DFT results

cubic gallium phosphide, at 2 GPa
functional: DFT-PBEsol
remark: doubtful
Grüneisen parameter at room temperature: 0.633
measured: GaP (F-43m) at ambient pressure: Grüneisen parameter 0.76 (high-temperature value, thermal expansion)